According to r²SCAN+U, Mo$_4$O$_4$(PO$_4$)$_5$ (Cc) has a net moment of 1.00 μB/formula unit. At the r²SCAN level, Ag$_2$TeO$_3$ (P2$_1$/c) shows a net moment of 0.00 μB/formula unit. According to r²SCAN, SrZnTe2 (P21/c) has a net moment of 0.00 μB/formula unit. At the r²SCAN level, scheelite-type KTcO$_4$ (I4$_1$/a) shows a net moment of 0.00 μB/formula unit. According to r²SCAN, Mg6CoFe17O31N (P1) has a net moment of 58.00 μB/formula unit. At the r²SCAN level, Rb2MnIr3O12 (R-3m) shows a net moment of 2.5 μB/formula unit. At the r²SCAN level, half-Heusler LiZnP shows a net moment of 0.00 μB/formula unit. According to r²SCAN, LaPdSb (P6$_3$/mmc) has a net moment of 0.00 μB/formula unit. According to r²SCAN, RbAgNiO$_2$ (Cccm) has a net moment of 0.00 μB/formula unit. According to r²SCAN, LiCeGe (P$\bar{6}$2m) (remark: the magnetic order is undecided) has a net moment of 0.00 μB/formula unit. According to r²SCAN, Ti$_2$CuN (P6$_3$/mmc) has a net moment of 0.00 μB/formula unit. According to r²SCAN, SrIrSiO$_6$ (P312) has a net moment of 0.00 μB/formula unit. According to r²SCAN+rVV10, HfHO (P4/nmm) has a net moment of 0.00 μB/formula unit. According to GGA-PBEsol, Sc$_2$ZrTiAu$_8$ (I4/mmm) has a net moment of 0.50 μB/formula unit. At the r²SCAN level, Cs$_3$Ba$_2$CeO$_6$ (C2/m) shows a net moment of 1.00 μB/formula unit. At the r²SCAN+rVV10 level, Ba$_5$Sr$_4$Ca$_4$ (I4/m) (remark: the magnetic order is undecided) shows a net moment of 0.89 μB/formula unit. According to PBE+D3(BJ), MoVS2Se2 (P3m1) (remark: another spin order may be lower) has a net moment of 0.78 μB/formula unit. According to r²SCAN, BaCaAu$_2$As$_2$ (Pnnm) has a net moment of 0.00 μB/formula unit. At the GGA-PBE level, GdAlO$_3$ perovskite (remark: in its own antiferromagnetic order) shows a net moment of 0.00 μB/formula unit. At the r²SCAN+rVV10 level, Mg$_5$Zn$_2$Se$_7$ (P3m1) shows a net moment of 0.00 μB/formula unit. According to r²SCAN+rVV10, BaGa2Te4 (P4/nbm) has a net moment of 0.00 μB/formula unit. According to PBE+U, Na$_4$V$_3$MnO$_8$ (P$\bar{1}$) (remark: another spin order may be lower) has a net moment of 2.00 μB/formula unit. At the r²SCAN+rVV10 level, BiSi$_2$Se$_6$ (P$\bar{1}$) shows a net moment of 0.00 μB/formula unit. According to r²SCAN+rVV10, Na$_2$LiRhH$_6$ (P$\bar{3}$m1) has a net moment of 0.00 μB/formula unit.